A neutral Zn vacancy (VZn) (4-fold site) in BaPtZn$_3$ (I4mm, No. 107) (25-atom supercell) was studied in DFT-LDA, where its density of states within about 0.4 eV of the Fermi level equals 0.463 states/eV per atom.
A neutral Ga self-interstitial ($\mathrm{Ga_{i}}$) in Ag$_3$GaBi$_3$S$_8$ (R$\bar{3}$m, No. 166) (30-atom supercell) was studied in r2SCAN+D3(BJ)-ATM, where its density of states within about 0.4 eV of the Fermi level equals 0.087 states/eV per atom.
Cu substituting for Ga (CuGa) in Co$_3$GaAl$_2$ (P4/mmm, No. 123) (1 of 4 replaced) was studied in TASK, where its density of states within about 0.4 eV of the Fermi level equals 0.375 states/eV per atom.
W2As3 (C2/m) was studied in vdW-DF3-opt2, where its density of states within about 0.4 eV of the Fermi level equals 0.383 states/eV per atom.
Within rev-vdW-DF2, Ca substituting for Mg (CaMg) in ordered Mg$_{0.5}$Zn$_{0.5}$La$_2$ (P4/mmm, No. 123) (1 of 4 replaced) (remark: doubtful: it relaxed to a cell whose proportions differ from the given one's by over 8%) is found to have a density of states within about 0.4 eV of the Fermi level of 1.229 states/eV per atom.
Rb$_2$AgTeH (P4/mmm, No. 123) was studied in BLYP, where its density of states within about 0.4 eV of the Fermi level equals 0.218 states/eV per atom.
Within DFT (PBEsol), NiAu5Sn6 (R-3) is found to have a density of states within about 0.4 eV of the Fermi level of 0.383 states/eV per atom and a highest zone-centre vibration of the computed cell of 191.7 cm⁻¹.
gamma-Ti3O5 (C2/c) was studied in GFN1-xTB (tight binding), where its density of states within about 0.4 eV of the Fermi level equals 1.375 states/eV per atom.
Within r2SCAN meta-GGA, Mg2Pt9Sn (P4/mmm) is found to have a density of states within about 0.4 eV of the Fermi level of 0.655 states/eV per atom.
Within DFT (PBEsol), ordered LaIr$_2$Ge$_{0.5}$Si$_{1.5}$ (P$\bar{4}$m2, No. 115) is found to have a density of states within about 0.4 eV of the Fermi level of 0.522 states/eV per atom.
Within SCAN, nickel diphosphide (P2$_1$/c, No. 14) is found to have a density of states within about 0.4 eV of the Fermi level of 0.198 states/eV per atom.
Within DFT-LDA, NpSi (P21/m) (+4.5% biaxial strain in the (100) plane, other dimensions held) is found to have a density of states within about 0.4 eV of the Fermi level of 2.519 states/eV per atom and a largest spin moment on one atom of 3.273 μB.